Calculated properties

[r2SCAN+rVV10 with HSE06 band edges] GaP(100) deposited on Zn3P2(001): Ev(GaP) - Ev(Zn3P2) = -0.61 eV, Ec(GaP) - Ec(Zn3P2) = 0.43 eV
[r2SCAN+rVV10 with HSE06 band edges] MgGeP2(110) deposited on CuAlSe2(110), lattice match 3 (remark: this method missed its lab check): Ev(MgGeP2) - Ev(CuAlSe2) = -0.09 eV, Ec(MgGeP2) - Ec(CuAlSe2) = -0.31 eV
[r2SCAN+rVV10 with HSE06 band edges] BaSrTi2O6(110) [perovskite (100)] deposited on Si(110), lattice match 3: Ev(BaSrTi2O6) - Ev(Si) = -2.85 eV, Ec(BaSrTi2O6) - Ec(Si) = -0.656 eV
[r2SCAN+rVV10 with HSE06 band edges] Ba2CaWO6(001) deposited on ScF3(100): Ev(Ba2CaWO6) - Ev(ScF3) = 2.74 eV, Ec(Ba2CaWO6) - Ec(ScF3) = -1.81 eV
[r2SCAN+rVV10 with HSE06 band edges] P4/nmm Ba2OTe(001) on P63/mmc BN(0001): Ev(Ba2OTe) - Ev(BN) = 2.61 eV, Ec(Ba2OTe) - Ec(BN) = -0.488 eV
[r2SCAN+rVV10 with HSE06 band edges] KNdS2(10-14) deposited on As2Se3(010) (remark: 4f levels left out): Ev(KNdS2) - Ev(As2Se3) = -0.19 eV, Ec(KNdS2) - Ec(As2Se3) = 0.92 eV
[r2SCAN+rVV10 with HSE06 band edges] Na3P(0001) deposited on SiO2(101) [P41212]: Ev(Na3P) - Ev(SiO2) = 3.85 eV, Ec(Na3P) - Ec(SiO2) = -2.55 eV
[r2SCAN+rVV10 with HSE06 band edges] MgAl2C2(0001) deposited on SrBi2O4(100): Ev(MgAl2C2) - Ev(SrBi2O4) = 2.85 eV, Ec(MgAl2C2) - Ec(SrBi2O4) = 1.85 eV
[r2SCAN+rVV10 with HSE06 band edges] CaO(100) deposited on Ca4As2O(001): Ev(CaO) - Ev(Ca4As2O) = -2.49 eV, Ec(CaO) - Ec(Ca4As2O) = 0.961 eV
[r2SCAN+rVV10 with HSE06 band edges] SnO(001) deposited on InGaSb2(100) [zincblende (110)]: Ev(SnO) - Ev(InGaSb2) = 0.0528 eV, Ec(SnO) - Ec(InGaSb2) = 0.182 eV
[r2SCAN+rVV10 with HSE06 band edges] P31c Si3N4(10-10) on R-3m SnSb2Te4(0001): Ev(Si3N4) - Ev(SnSb2Te4) = -2.01 eV, Ec(Si3N4) - Ec(SnSb2Te4) = 3.91 eV
[r2SCAN+rVV10 with HSE06 band edges] TiO2(110) [P42/mnm] deposited on GaSb(110): Ev(TiO2) - Ev(GaSb) = -2.41 eV, Ec(TiO2) - Ec(GaSb) = 0.345 eV
[r2SCAN+rVV10 with HSE06 band edges] HfS2(0001) deposited on Cs2SnCl6(111): Ev(HfS2) - Ev(Cs2SnCl6) = 0.998 eV, Ec(HfS2) - Ec(Cs2SnCl6) = -1.07 eV
[r2SCAN+rVV10 with HSE06 band edges] ZnGeAs2(110) deposited on Se(10-10): Ev(ZnGeAs2) - Ev(Se) = 0.44 eV, Ec(ZnGeAs2) - Ec(Se) = -0.12 eV
[r2SCAN+rVV10 with HSE06 band edges] CuAlSe2(101) deposited on Cu2ZnGeSe4(101): Ev(CuAlSe2) - Ev(Cu2ZnGeSe4) = -0.60 eV, Ec(CuAlSe2) - Ec(Cu2ZnGeSe4) = 0.92 eV
[r2SCAN+rVV10 with HSE06 band edges] R-3c LaAlO3(10-14) on F-43m ZnS(110): Ev(LaAlO3) - Ev(ZnS) = -2.08 eV, Ec(LaAlO3) - Ec(ZnS) = -0.237 eV